DFT results

DFT (r2SCAN) run on α-Rb2C2O4 finished: conduction-band Fröhlich electron–phonon coupling constant = 12.3, average LO phonon energy = 28 meV
DFT (r2SCAN) run on Mn2La5B6 [#166] finished: average volume of lanthanum atoms by Bader partitioning = 28.8 Å^3, average volume of manganese atoms by Bader partitioning = 16.2 Å^3, average volume of boron atoms by Bader partitioning = 9.2 Å^3